Computed values

triclinic C₁₅H₁₂N₄O₂ (P1̄, triclinic) by r2SCAN+rVV10 -> mean Bader basin volume (C) 9.5 Å³, mean Bader basin volume (H) 6.5 Å³, mean Bader basin volume (O) 16.3 Å³, mean Bader basin volume (N) 10.8 Å³
triclinic K₅TlCO₃Se₃ (P1̄, triclinic) by DFT-r2SCAN -> mean Bader basin volume (K) 21.0 Å³, mean Bader basin volume (Tl) 25.4 Å³, mean Bader basin volume (C) 3.7 Å³, mean Bader basin volume (O) 17.8 Å³, mean Bader basin volume (Se) 41.9 Å³
monoclinic C₁₀H₆Br₂O₂ (P2₁/c, monoclinic) by r2SCAN+rVV10 -> mean Bader basin volume (C) 10.0 Å³, mean Bader basin volume (H) 6.2 Å³, mean Bader basin volume (O) 15.4 Å³, mean Bader basin volume (Br) 34.1 Å³
LaFeNi4 (P-6m2) by DFT-r2SCAN -> mean Bader basin volume (La) 19.6 Å³, mean Bader basin volume (Fe) 12.3 Å³, mean Bader basin volume (Ni) 13.6 Å³